First-principles data

With HSE06, we obtain for ThGe in Fm3̄m a bulk modulus calculated with the HSE06 hybrid functional of 93 GPa, a shear modulus (HSE06) of 50 GPa and a modulus of elasticity (HSE06) of 127 GPa.

Calculations on VW in Pm3̄m with HSE06 yield a bulk modulus calculated with the HSE06 hybrid functional of 270 GPa, a shear modulus (HSE06) of 30 GPa and a modulus of elasticity (HSE06) of 88 GPa.